crystal & symmetry & case & functional & theoretical band gap [eV] \\
\hline
Al0.25Ir0.75F3 & R-3c, #167 & random mixed crystal & HSE & 3.51 \\
triclinic Na6RuF12 & P-1, #2 & - & HSE & 2.39 \\
monoclinic Ba3Sr5MnTi7O24 & Cm, #8 & - & HSE & 3.17 \\
triclinic C14H18O10S2 & P-1, #2 & - & HSE & 4.29 \\
trigonal CsCdGaCl6 & P312, #149 & in the unit cell of CsPbGaCl6 & HSE & 4.47 \\
AgCu2Al4 & R-3m & - & GGA-PBEsol & 0.00 \\
monoclinic FeSiB & C2/m, #12 & - & r²SCAN & 0.00 \\
orthorhombic La3MgIr2 & Ibam, #72 & - & r²SCAN & 0.00 \\